Computed values

| compound | system | method | remark | enthalpy of dissolution of the solute from its elemental form [eV] |
|---|---|---|---|---|
| L10 FePt | single phosphorus impurity atom | DFT-r2SCAN | it replaces Fe; with a chemical potential of -0.43 eV for the replaced atom | 0.06 |